Calculated properties

When F incorporated on the S sublattice in InMg2AgS4 [I-42m] is calculated with r2SCAN with HSE06 band edges (remark: further charges may be stable), the ZPL for capture of a valence-band hole (initial charge state -1) is 1.84 eV, the relaxation energy for hole capture in charge state -1 is 0.69 eV, the average vibrational quantum for hole capture by a center of charge -1 is 21 meV, the classical hole capture barrier (q = -1) is 0.47 eV, the peak emission energy E_em for hole capture at charge -1 (if radiative) is 1.14 eV and the emission FWHM at 300 K for hole capture in charge state -1 is 0.46 eV.

We ran r2SCAN with HSE06 band edges on Mg incorporated on the Sn sublattice in rutile tin dioxide [P4_2/mnm] and found that its ZPL for capture of a valence-band hole (initial charge state -2) is 1.55 eV, its relaxation energy for hole capture in charge state -2 is 0.31 eV, its classical hole capture barrier (q = -2) is 1.22 eV and its peak emission energy E_em for hole capture at charge -2 (if radiative) is 1.23 eV.

We ran r2SCAN with HSE06 band edges on a F self-interstitial in alpha-calcium pentafluoroaluminate [C2/c] and found that its ZPL (e⁻ capture at q = 0) is 6.58 eV, its d_FC (electron capture, initial charge state 0) is 2.60 eV, its mean phonon energy E_ph for capture of an electron by the 0 charge state is 49 meV, its lower bound on the electron–phonon coupling strength (Huang–Rhys S) for electron capture at defect charge 0 is 53.4, its classical electron capture barrier for charge state 0 is 1.52 eV and its peak photon energy emitted if electron capture by the 0 charge state is radiative is 3.98 eV.

When a S vacancy in ordered W0.5Mo0.5S2 [P-3m1] (Wyckoff position 2d (1/3, 2/3, 0.44)) is calculated with r2SCAN+rVV10 with HSE06 band edges, the ZPL for capture of a valence-band hole (initial charge state -1) is 0.91 eV, the relaxation energy for hole capture in charge state -1 is 0.06 eV, the peak emission energy E_em for hole capture at charge -1 (if radiative) is 0.85 eV and the emission FWHM at 300 K for hole capture in charge state -1 is 0.13 eV.

We ran DFT-HSE06 on Ni incorporated on the Mg sublattice in clinoenstatite (magnesium metasilicate) [P2_1/c] (4e Wyckoff site, (x, y, z) = (0.25, 0.65, 0.47)) and found that its ZPL (e⁻ capture at q = +1) is 6.09 eV, its d_FC (electron capture, initial charge state +1) is 1.31 eV, its mean phonon energy E_ph for capture of an electron by the +1 charge state is 91 meV, its lower bound on the electron–phonon coupling strength (Huang–Rhys S) for electron capture at defect charge +1 is 14.5, its classical electron capture barrier for charge state +1 is 4.37 eV and its peak photon energy emitted if electron capture by the +1 charge state is radiative is 4.78 eV.

We ran r2SCAN with HSE06 band edges on O vacancy in Tm4O4(BO3)Cl [P21/c] (site 4e at 0.08 0.62 0.59) (remark: further charges may be stable) and found that its ZPL for capture of a valence-band hole (initial charge state +1) is 3.99 eV, its relaxation energy for hole capture in charge state +1 is 1.41 eV, its average vibrational quantum for hole capture by a center of charge +1 is 45 meV, its lower-bound estimate of the Huang–Rhys parameter S for hole trapping in charge state +1 is 31.7, its classical hole capture barrier (q = +1) is 1.17 eV and its peak emission energy E_em for hole capture at charge +1 (if radiative) is 2.57 eV.

We ran DD-RSH-CAM on Au incorporated on the Ga sublattice in cubic gallium arsenide (remark: further charges may be stable) and found that its ZPL for capture of a valence-band hole (initial charge state -2) is 0.97 eV, its relaxation energy for hole capture in charge state -2 is 0.14 eV, its average vibrational quantum for hole capture by a center of charge -2 is 25 meV, its lower-bound estimate of the Huang–Rhys parameter S for hole trapping in charge state -2 is 5.6, its classical hole capture barrier (q = -2) is 1.26 eV and its peak emission energy E_em for hole capture at charge -2 (if radiative) is 0.83 eV.

When N incorporated on the O sublattice in CaH2P2O7 (calcium acid pyrophosphate) [C2/c] (4e Wyckoff site, (x, y, z) = (0, 0.53, 0.25)) is calculated with r2SCAN with HSE06 band edges, the ZPL (e⁻ capture at q = 0) is 4.98 eV, the d_FC (electron capture, initial charge state 0) is 1.73 eV, the mean phonon energy E_ph for capture of an electron by the 0 charge state is 106 meV, the lower bound on the electron–phonon coupling strength (Huang–Rhys S) for electron capture at defect charge 0 is 16.3, the classical electron capture barrier for charge state 0 is 1.52 eV and the peak photon energy emitted if electron capture by the 0 charge state is radiative is 3.24 eV.

When a Zn vacancy in brannerite-type zinc metavanadate is calculated with DFT-HSE06, the ZPL (e⁻ capture at q = +3) is 3.14 eV, the d_FC (electron capture, initial charge state +3) is 1.74 eV, the mean phonon energy E_ph for capture of an electron by the +3 charge state is 49 meV, the lower bound on the electron–phonon coupling strength (Huang–Rhys S) for electron capture at defect charge +3 is 35.3, the classical electron capture barrier for charge state +3 is 0.28 eV and the peak photon energy emitted if electron capture by the +3 charge state is radiative is 1.40 eV.

We ran r2SCAN with HSE06 band edges on antisite Mo on the Th sublattice in Mo4ThRb4O16 [C2/c] and found that its ZPL for capture of a valence-band hole (initial charge state 0) is 2.94 eV, its relaxation energy for hole capture in charge state 0 is 0.77 eV, its average vibrational quantum for hole capture by a center of charge 0 is 89 meV, its classical hole capture barrier (q = 0) is 1.51 eV, its peak emission energy E_em for hole capture at charge 0 (if radiative) is 2.16 eV and its emission FWHM at 300 K for hole capture in charge state 0 is 0.64 eV.

We ran r2SCAN with HSE06 band edges on Sn incorporated on the Zr sublattice in monoclinic zirconia (remark: further charges may be stable) and found that its ZPL for capture of a valence-band hole (initial charge state -2) is 4.19 eV, its relaxation energy for hole capture in charge state -2 is 0.96 eV, its average vibrational quantum for hole capture by a center of charge -2 is 63 meV, its lower-bound estimate of the Huang–Rhys parameter S for hole trapping in charge state -2 is 15.2, its classical hole capture barrier (q = -2) is 2.70 eV and its peak emission energy E_em for hole capture at charge -2 (if radiative) is 3.22 eV.

We ran r2SCAN with HSE06 band edges on Nb incorporated on the Te sublattice in gamma-tellurium dioxide [P2_12_12_1] (remark: further charges may be stable) and found that its ZPL for capture of a valence-band hole (initial charge state -1) is 2.26 eV, its relaxation energy for hole capture in charge state -1 is 1.12 eV, its peak emission energy E_em for hole capture at charge -1 (if radiative) is 1.14 eV and its emission FWHM at 300 K for hole capture in charge state -1 is 0.61 eV.